Calculated properties

* zincblende ZnS, -3% (001) biaxial strain: WC calculated smallest direct gap 2.076 eV; vs experimental value: unstrained ZnS (sphalerite, F-43m): band gap = 3.67 eV